trigonal BaSr<sub>2</sub>TiSn<sub>2</sub>O<sub>9</sub> (P3m1, #156) | PBEsol (remark: doubtful: the cell and its end members may not have kept one structure) | mixing energy relative to Ba<sub>3</sub>TiSn<sub>2</sub>O<sub>9</sub> and Sr<sub>3</sub>TiSn<sub>2</sub>O<sub>9</sub> in the P-3m1 structure: 1.611 meV per atom